Calculated properties

## intermetallic NiPt6Ag (P4/mmm)
r2SCAN results
atomic volume: 15.0 Å3/atom

## Al3O3N (R-3m), negative charge carriers (e⁻)
r²SCAN+SOC results
thermoelectric power (TEP) at 600 K with doping of 1e+18 per cubic centimetre: -461 μV/K
thermoelectric power (TEP) at 600 K with doping of 1e+19 per cubic centimetre: -267 μV/K
thermoelectric power (TEP) at 600 K with doping of 1e+20 per cubic centimetre: -102 μV/K

## Zr4MoN4 (zirconium molybdenum nitride) (I4/m), (001) biaxial strain, ε∥ = +1.5%, ε⊥ = 0
r2SCAN results
density of states within about 0.2 eV of the Fermi energy: 0.245 states/eV per atom
total energy per atom referenced to zero strain: 10.31 meV atom⁻¹
average in-plane stress (tensile positive): 8.495 GPa

## Cu2ZnO4 (copper zinc oxide) (Pbcm)
r2SCAN results
energy above the ground-state hull: 68 meV atom⁻¹
cohesive energy (E_coh): 3.81 eV atom⁻¹
density ρ: 6.26 g/cm3

## LiBa4Sb3O12 (Im-3m)
r2SCAN results
incompressibility: 119 GPa

## Ca2Pt4AgGe3 (P-4m2)
r2SCAN results
Ca 3d PDOS at EF (states/eV/Ca atom): 0.29
Pt 5d PDOS at EF (states/eV/Pt atom): 0.45
Ag 4d PDOS at EF (states/eV/Ag atom): 0.072
Ge 4s PDOS at EF (states/eV/Ge atom): 0.047
Ge 4p PDOS at EF (states/eV/Ge atom): 0.55

## CsSrVBr6 (cesium strontium vanadium bromide) (P312)
r²SCAN+U+rVV10 results
atomic volume: 39.8 Å3/atom

## Na2HgGeS4 (I-42m)
r2SCAN results
incompressibility: 39 GPa

## Zn2GeSiN4 (P2_1), substitutional Sb impurity at the Ge site (SbGe), Δμ from equilibrium with the host's decomposition products
r²SCAN with HSE06 band edges results
defect formation enthalpy with the Fermi energy at midgap: 2.38 eV

## intermetallic Zr4Cu2In5 (P2/m)
r2SCAN results
plasma frequency: 2.90 eV
Fermi velocity vF (rms): 3.09 ×10⁵ m/s
product of electrical resistivity ρ and carrier mean free path λ: 19.4 ×10⁻¹⁶ Ω m²
lowest plasma frequency ωp: 1.87 eV
largest principal value of ωp: 4.05 eV
ρλ product along the best axis: 10.1 ×10⁻¹⁶ Ω m²

## intermetallic CaMgGa4 (P-6m2)
r2SCAN results
Ca 3d PDOS at EF (states/eV/Ca atom): 0.11
Ga 4s PDOS at EF (states/eV/Ga atom): 0.067
Ga 4p PDOS at EF (states/eV/Ga atom): 0.15

## ScRu3B4 (scandium ruthenium boride) (Cmcm)
r2SCAN results
interband contribution to ε2 at 3 eV: 18
interband contribution to ε2 at 5 eV: 13